First-principles data

r2SCAN gives Sc5MgAl3 (space group P63/mcm) (remark: the magnetic order is undecided) a largest atomic moment of 0.21 μB, a magnetisation of 0.08 T, a size of the spin polarisation at Fermi level of 49 % and a lead of parallel spins over the best other order of 1 meV per magnetic atom.
r²SCAN+U predicts that Cu2CoScO5 (space group Pc) has a largest atomic moment of 2.56 μB, a magnetisation of 0.00 T and a lead of parallel spins over the best other order of -12 meV per magnetic atom.
r²SCAN+U gives manganese orthotellurate (space group R3) (remark: the magnetic order is undecided) a largest atomic moment of 4.20 μB, a magnetisation of 0.50 T and a lead of parallel spins over the best other order of -28.7 meV per magnetic atom.
r2SCAN gives FeTa3N6 (space group Amm2) a largest atomic moment of 0.98 μB, a magnetisation of 0.00 T and a lead of parallel spins over the best other order of -4 meV per magnetic atom.
r2SCAN predicts that Mn4AlSnGe (space group P4/nmm) (remark: the magnetic order is undecided) has a largest atomic moment of 3.92 μB, a magnetisation of 0.00 T, a size of the spin polarisation at Fermi level of 0.00 % and a lead of parallel spins over the best other order of -70 meV per magnetic atom.
r2SCAN predicts that Pt3AgO (space group P2/m) (remark: the magnetic order is undecided) has a largest atomic moment of 0.41 μB, a magnetisation of 0.11 T, a size of the spin polarisation at Fermi level of 9 % and a lead of parallel spins over the best other order of 0.0 meV per magnetic atom.
r2SCAN predicts that Fe2PdAg (space group P4/nmm) (remark: the magnetic order is undecided) has a largest atomic moment of 3.20 μB, a magnetisation of 0.54 T, a size of the spin polarisation at Fermi level of 5 % and a lead of parallel spins over the best other order of -1 meV per magnetic atom.
r²SCAN+U gives BaCuO2 (space group P3121) (remark: the magnetic order is undecided) a largest atomic moment of 0.60 μB, a magnetisation of 0.18 T and a lead of parallel spins over the best other order of 0.0 meV per magnetic atom.